{"formula": "LiScS2", "sg": "R-3m", "xc": "r²SCAN+rVV10", "calculated direct band gap [eV]": 2.79}
{"formula": "Ba4AgF10", "sg": "R-3m", "xc": "HSE", "calculated direct band gap [eV]": 1.98}